DFT results

Task: estimate the DFT (r2SCAN) result for CuMg14ZnO16 in Pmmm.
Answer: CBM effective mass 3.60 m0

Q: What does LMBJ give for KRbTe in F-43m?
A: The CBM effective mass is 0.42 m0.

Task: estimate the DFT (r2SCAN) result for InVO2(SeO3)2 in Pm.
Answer: CBM effective mass 3.60 m0

Task: estimate the r2SCAN+U result for Ba2InMoO6 in R-3m.
Answer: CBM effective mass 7.90 m0

Q: What does r2SCAN+U give for CdMoF6 in R-3?
A: The CBM effective mass is 29.00 m0.

Task: estimate the r2SCAN+rVV10 result for BaMgS2 in Pnma.
Answer: CBM effective mass 0.50 m0

Q: What does hybrid DFT (HSE06) give for dolomite-type MgCdC2O6 in R-3?
A: The CBM effective mass is 0.89 m0.

Q: What does DFT (PBEsol) give for KBrI6 in R-3m?
A: The CBM effective mass is 0.21 m0.

Q: What does DFT-LDA give for Mg8S6TeSe in I-42m?
A: The CBM effective mass is 0.25 m0.

Q: What does MGGAC give for Cl in Cmce?
A: The CBM effective mass is 2.88 m0.

Q: What does hybrid DFT (HSE06) give for Cd3SnTe4 in I-42m (remark: doubtful)?
A: The CBM effective mass is 0.26 m0.

Task: estimate the hybrid DFT (HSE06) result for NbIrPb in F-43m.
Answer: CBM effective mass 0.27 m0

Task: estimate the DFT (r2SCAN) result for brannerite-type MgV2O6 in C2/m.
Answer: CBM effective mass 3.60 m0

Q: What does DFT (r2SCAN) give for ErP5O14 in Pnma?
A: The CBM effective mass is 0.54 m0.

Q: What does DFT (r2SCAN) give for SrGdAgS3 in C2/m?
A: The CBM effective mass is 0.48 m0.

Q: What does DFT (r2SCAN) give for SrTlO6Cl in P312?
A: The CBM effective mass is 0.46 m0.

Q: What does DFT-LDA give for KAlSeTe in P21?
A: The CBM effective mass is 0.24 m0.

Q: What does GLLB-SC give for N in C2/m (at p = 2 GPa) (remark: doubtful: the differences between the cells may be largely numerical noise or rounding)?
A: The CBM effective mass is 2.15 m0.

Task: estimate the r2SCAN+rVV10 result for SrCaZnSbAs in Cmc21.
Answer: CBM effective mass 0.33 m0

Q: What does DFT (r2SCAN) give for LiRuF5 in C2/c?
A: The CBM effective mass is 36.00 m0.

Task: estimate the DFT (r2SCAN) result for GeO2 in I4/m.
Answer: CBM effective mass 0.35 m0

Q: What does r2SCAN+U give for Rb2UCl5F in Cm?
A: The CBM effective mass is 22.00 m0.

Task: estimate the DFT (r2SCAN) result for RuMo2Se4 in P1.
Answer: CBM effective mass 3.10 m0

Task: estimate the DFT (PBEsol) result for BaBiSe2F in P4/nmm (+1% uniaxial strain along [110]).
Answer: CBM effective mass 0.14 m0

Task: estimate the HSE06 with spin-orbit coupling where it matters, over all directions result for KZnAs in P-6m2.
Answer: CBM effective mass 0.12 m0

Task: estimate the DFT (r2SCAN) result for SrCaSn in F-43m.
Answer: CBM effective mass 0.55 m0

Task: estimate the DFT (r2SCAN) result for Mg2InOsO6 in R3.
Answer: CBM effective mass 2.20 m0

Task: estimate the DFT (r2SCAN) result for Sc3Ga5O12 in Ia-3d.
Answer: CBM effective mass 0.89 m0

Task: estimate the hybrid DFT (HSE06) result for K4Au2PBi in Amm2 (-1% strain applied along the [100] axis).
Answer: CBM effective mass 0.36 m0

Task: estimate the r2SCAN+D4 result for AgBC4As4 in P-43m.
Answer: CBM effective mass 1.63 m0

Q: What does r2SCAN+rVV10 give for Sr2SnS4 in Ama2?
A: The CBM effective mass is 0.57 m0.

Task: estimate the MN15-L result for Hf2TiS5Se in P3m1 (remark: doubtful).
Answer: CBM effective mass 1.11 m0